At the r2SCAN+rVV10 level, PtZn3 (space group Pm-3m) shows a conventional cell volume of 55.20 Å³ and a number of formula units Z of 1.
At the GFN1-xTB (tight binding) level, In₄PN₃ (space group P4̄3m, cubic) shows a unit-cell volume (8 atoms) of 157.1 Å³ and a volume per atom of 19.64 Å³.
At the r2SCAN level, Y₂FeZnC (space group P4/mmm, tetragonal) shows a conventional cell volume of 91.90 Å³, a number of atoms in the cell of 5 and a volume per atom of 18.38 Å³.
At the r2SCAN level, HfMnCo₄Al₂ (space group P4/mmm, tetragonal) shows a volume of the conventional unit cell (8 atoms) of 99.52 Å³ and a volume per atom of 12.44 Å³.
At the PET-OMAD-S (machine-learned potential) level, TiCuB (space group Cmcm, orthorhombic) shows a unit cell volume (12 atoms) of 127.7 Å³ and a volume per atom of 10.64 Å³.
According to PBEsol, MgAg₂SnSe₄ (space group I4̄, tetragonal) has a unit-cell volume of 427.4 Å³ and a number of atoms in the cell of 16.
At the LDA level, WTaC₂ (space group P3̄m1, trigonal) shows a volume of the conventional unit cell of 125.9 Å³ and a number of atoms in the cell of 12.
According to LDA, Ga2NP (space group R-3m) has a unit-cell volume (hexagonal axes, Z = 3) of 152.0 Å³.
According to PBEsol, NiAs-type BiNi (space group P63/mmc) has a cell volume (Z = 2) of 75.45 Å³ and a volume per atom of 18.86 Å³.
According to r2SCAN+rVV10, TiWSe4 (space group P2/m) has a cell volume of 126.9 Å³ and a number of atoms in the cell of 6.
At the r2SCAN+rVV10 level, Pd₅As₃ (space group Cmc2₁, orthorhombic) shows a volume of the conventional unit cell (32 atoms) of 512.6 Å³ and a volume per atom of 16.02 Å³.
According to r2SCAN, Ba3Lu4O9 (space group R3) has a cell volume V (hexagonal axes) of 775.2 Å³ and a number of formula units Z of 3.
According to PET-OMat-S (machine-learned potential), Sc₂Ag₂AlIn (space group Pm, monoclinic) has a unit cell volume (6 atoms) of 120.9 Å³ and a volume per atom of 20.15 Å³.
According to PBEsol, AgLiCl₂ (space group R3̄m, rhombohedral) has a volume of the conventional unit cell (hexagonal axes, Z = 3) of 222.0 Å³.
At the WC level, In₅GaPSb₂As₃ (space group Cm, monoclinic) shows a volume of the unit cell of 701.1 Å³, a number of formula units Z of 2 and a volume per atom of 29.21 Å³.
According to r2SCAN+rVV10, Tl2PbSb (space group Pbcm) has a cell volume V (16 atoms) of 495.0 Å³.
According to PBEsol+D3, CdS (space group R3̄m, rhombohedral) (remark: doubtful: it relaxed to a cell whose proportions differ from the given one's by over 8%) has a cell volume (hexagonal axes) of 271.8 Å³ and a number of formula units Z of 6.
According to r2SCAN, V₂CSn MAX phase (space group P6₃/mmc, hexagonal) has a unit cell volume (8 atoms) of 107.9 Å³.
At the SevenNet-l3i5 (machine-learned potential) level, Cu3Ti-type Cu₃Sn shows a unit cell volume (8 atoms) of 115.3 Å³ and a volume per atom of 14.42 Å³.
At the SevenNet-0 (machine-learned potential) level, PdNiAuSn (space group I4̄m2, tetragonal) shows a conventional cell volume (Z = 2) of 130.3 Å³.
At the r2SCAN level, Co₁₄NiGe (space group Amm2, orthorhombic) shows a unit cell volume of 346.6 Å³ and a number of formula units Z of 2.
According to r2SCAN, Zn5Ga12Al2 (space group C2/m) has a volume of the conventional unit cell (Z = 2) of 696.5 Å³.
According to r2SCAN, K₂AgAuS₂ (space group Amm2, orthorhombic) has a cell volume (12 atoms) of 305.2 Å³.
According to PET-OMat-S+D3(BJ) (machine-learned potential), PdSe₆I₂ (space group P1̄, triclinic) (remark: doubtful: it relaxed to a cell whose proportions differ from the given one's by over 8%) has a conventional cell volume of 246.1 Å³ and a number of atoms in the cell of 9.